Calculations on Mn on Hf's site in Hf2N2S (Immm) with r2SCAN with HSE06 band edges (remark: further charges may be stable) yield a zero-phonon line (ZPL) for hole capture at q = -2 of 1.98 eV. Calculations on As substituting for Se (As(Se)) in tetragonal AgBSe2 (I-42d, #122) with r2SCAN with HSE06 band edges yield a ZPL position for electron capture by a center of charge 0 of 1.67 eV, a Franck-Condon shift dFC for capture of an electron by a center of charge 0 of 0.13 eV, an average phonon energy ⟨ħω⟩ for electron trapping at a defect of charge 0 of 43 meV, a classical NMP barrier (e⁻ capture, initial charge state 0) of 4.62 eV, an emission peak energy for radiative electron capture in charge state 0 of 1.54 eV and an emission FWHM at 300 K for electron capture in charge state 0 of 0.21 eV. Calculations on N substituting for S (N(S)) in rhombohedral MgGa2Se2S2 (R-3m, #166) with r2SCAN+rVV10 with HSE06 band edges (remark: further charges may be stable) yield a ZPL position for electron capture by a center of charge 0 of 1.66 eV, a Franck-Condon shift dFC for capture of an electron by a center of charge 0 of 0.63 eV, an average phonon energy ⟨ħω⟩ for electron trapping at a defect of charge 0 of 35 meV, a HR factor S, lower limit (e⁻ capture, charge state 0) of 18.0, a classical NMP barrier (e⁻ capture, initial charge state 0) of 0.43 eV and an emission peak energy for radiative electron capture in charge state 0 of 1.04 eV. Calculations on interstitial H in P2S7 (P21/c) with r2SCAN+rVV10 with HSE06 band edges yield a zero-phonon line (ZPL) for hole capture at q = 0 of 1.77 eV, a Franck–Condon relaxation energy on hole trapping by the 0 charge state of 1.09 eV, a mean energy of the phonons coupled to hole capture by a centre of charge 0 of 25 meV, a lower bound to the Huang-Rhys S factor for hole capture at a centre in charge state 0 of 43.4, a classical hole capture barrier from the configuration coordinate diagram (initial charge 0) of 0.11 eV and an emission peak energy for radiative hole capture in charge state 0 of 0.68 eV. Calculations on Cl substituting for O (Cl(O)) in monoclinic Sr2TiO(PO4)2 (Cc, #9) (4a (0.0, 0.21, 0.0)) with r2SCAN with HSE06 band edges (remark: further charges may be stable) yield a zero-phonon line (ZPL) for hole capture at q = 0 of 3.49 eV, a Franck–Condon relaxation energy on hole trapping by the 0 charge state of 0.94 eV, a mean energy of the phonons coupled to hole capture by a centre of charge 0 of 88 meV, a lower bound to the Huang-Rhys S factor for hole capture at a centre in charge state 0 of 10.6, a classical hole capture barrier from the configuration coordinate diagram (initial charge 0) of 1.74 eV and an emission peak energy for radiative hole capture in charge state 0 of 2.55 eV. Calculations on Bi substituting for Ga (Bi(Ga)) in gallium monoarsenide (GaAs) with r2SCAN with HSE06 band edges (remark: further charges may be stable) yield a zero-phonon line (ZPL) for hole capture at q = 0 of 0.74 eV, a Franck–Condon relaxation energy on hole trapping by the 0 charge state of 0.19 eV, a mean energy of the phonons coupled to hole capture by a centre of charge 0 of 23 meV, a lower bound to the Huang-Rhys S factor for hole capture at a centre in charge state 0 of 8.4, a classical hole capture barrier from the configuration coordinate diagram (initial charge 0) of 0.39 eV and an emission peak energy for radiative hole capture in charge state 0 of 0.55 eV. Calculations on a vacant Nb site (Va(Nb)) in cubic Au3NbTe4 (P-43m, #215) with r2SCAN+rVV10 with HSE06 band edges (remark: further charges may be stable) yield a ZPL position for electron capture by a center of charge -2 of 0.80 eV, a Franck-Condon shift dFC for capture of an electron by a center of charge -2 of 0.16 eV, an average phonon energy ⟨ħω⟩ for electron trapping at a defect of charge -2 of 7 meV, a HR factor S, lower limit (e⁻ capture, charge state -2) of 22.7, a classical NMP barrier (e⁻ capture, initial charge state -2) of 0.63 eV and an emission peak energy for radiative electron capture in charge state -2 of 0.64 eV. Calculations on a Nb-on-Cu antisite defect (Nb(Cu)) in monoclinic CuNbO3 (C2/m, #12) (at (x, y, z) = (0, 0.15, 0), Wyckoff 4g) with r2SCAN with HSE06 band edges (remark: further charges may be stable) yield a zero-phonon line (ZPL) for hole capture at q = +2 of 1.48 eV, a Franck–Condon relaxation energy on hole trapping by the +2 charge state of 0.42 eV, a mean energy of the phonons coupled to hole capture by a centre of charge +2 of 48 meV, a lower bound to the Huang-Rhys S factor for hole capture at a centre in charge state +2 of 8.9, a classical hole capture barrier from the configuration coordinate diagram (initial charge +2) of 0.66 eV and an emission peak energy for radiative hole capture in charge state +2 of 1.06 eV. Calculations on Li substituting for Be (Li(Be)) in monoclinic Na2BeB2O5 (C2/c, #15) with r2SCAN with HSE06 band edges (remark: further charges may be stable) yield a ZPL position for electron capture by a center of charge 0 of 4.13 eV, a Franck-Condon shift dFC for capture of an electron by a center of charge 0 of 1.48 eV, an average phonon energy ⟨ħω⟩ for electron trapping at a defect of charge 0 of 97 meV, a HR factor S, lower limit (e⁻ capture, charge state 0) of 15.3, a classical NMP barrier (e⁻ capture, initial charge state 0) of 1.18 eV and an emission peak energy for radiative electron capture in charge state 0 of 2.65 eV. Calculations on Si substituting for B (Si(B)) in monoclinic NaBS2O8 (P2/c, #13) with r2SCAN with HSE06 band edges yield a zero-phonon line (ZPL) for hole capture at q = -1 of 4.19 eV, a Franck–Condon relaxation energy on hole trapping by the -1 charge state of 1.68 eV, a mean energy of the phonons coupled to hole capture by a centre of charge -1 of 67 meV, a classical hole capture barrier from the configuration coordinate diagram (initial charge -1) of 0.93 eV, an emission peak energy for radiative hole capture in charge state -1 of 2.51 eV and a PL FWHM (300 K, hole capture, initial charge -1) of 0.85 eV. With r2SCAN with HSE06 band edges, we obtain for a Mo-on-Te antisite defect (Mo(Te)) in monoclinic Zn2MoO4(TeO3) (P21, #4) a zero-phonon line (ZPL) for hole capture at q = +1 of 2.61 eV, a Franck–Condon relaxation energy on hole trapping by the +1 charge state of 1.03 eV, a mean energy of the phonons coupled to hole capture by a centre of charge +1 of 69 meV, a classical hole capture barrier from the configuration coordinate diagram (initial charge +1) of 0.61 eV, an emission peak energy for radiative hole capture in charge state +1 of 1.58 eV and a PL FWHM (300 K, hole capture, initial charge +1) of 0.67 eV. Calculations on a vacant P site (Va(P)) in orthorhombic ZnSnP14 (Pnma, #62) (Wyckoff position 8d at (0.14, 0.05, 0.12)) with r2SCAN with HSE06 band edges (remark: further charges may be stable) yield a ZPL position for electron capture by a center of charge 0 of 1.25 eV and a Franck-Condon shift dFC for capture of an electron by a center of charge 0 of 1.05 eV. Calculations on O vacancy in ZrSiO4 (I41/amd) with r2SCAN with HSE06 band edges (remark: further charges may be stable) yield a ZPL position for electron capture by a center of charge +1 of 3.43 eV, a Franck-Condon shift dFC for capture of an electron by a center of charge +1 of 1.23 eV, an average phonon energy ⟨ħω⟩ for electron trapping at a defect of charge +1 of 69 meV, a HR factor S, lower limit (e⁻ capture, charge state +1) of 17.9, a classical NMP barrier (e⁻ capture, initial charge state +1) of 0.99 eV and an emission peak energy for radiative electron capture in charge state +1 of 2.21 eV. Calculations on a vacant Si site (Va(Si)) in y-YPS (on the 2e position, fractional coordinates 0.15, 0.25, 0.57) with r2SCAN with HSE06 band edges yield a zero-phonon line (ZPL) for hole capture at q = -4 of 3.78 eV, a Franck–Condon relaxation energy on hole trapping by the -4 charge state of 1.02 eV, a mean energy of the phonons coupled to hole capture by a centre of charge -4 of 49 meV, a lower bound to the Huang-Rhys S factor for hole capture at a centre in charge state -4 of 20.8, a classical hole capture barrier from the configuration coordinate diagram (initial charge -4) of 1.87 eV and an emission peak energy for radiative hole capture in charge state -4 of 2.76 eV. Calculations on a vacant Sr site (Va(Sr)) in orthorhombic Sr2Bi2O7 (Imma, #74) (Wyckoff position 4c at (0.25, 0.25, 0.25)) with r2SCAN with HSE06 band edges yield a zero-phonon line (ZPL) for hole capture at q = +1 of 1.06 eV, a Franck–Condon relaxation energy on hole trapping by the +1 charge state of 0.69 eV, a mean energy of the phonons coupled to hole capture by a centre of charge +1 of 30 meV and a classical hole capture barrier from the configuration coordinate diagram (initial charge +1) of 0.05 eV. With r2SCAN with HSE06 band edges, we obtain for Si substituting for N (Si(N)) in triclinic Sr5Mo2N7 (P-1, #2) (lattice site 2i, frac. coords [0.03, 0.55, 0.82]) a ZPL position for electron capture by a center of charge 0 of 1.24 eV, a Franck-Condon shift dFC for capture of an electron by a center of charge 0 of 0.39 eV, an average phonon energy ⟨ħω⟩ for electron trapping at a defect of charge 0 of 65 meV, a HR factor S, lower limit (e⁻ capture, charge state 0) of 5.9, a classical NMP barrier (e⁻ capture, initial charge state 0) of 0.47 eV and an emission peak energy for radiative electron capture in charge state 0 of 0.85 eV.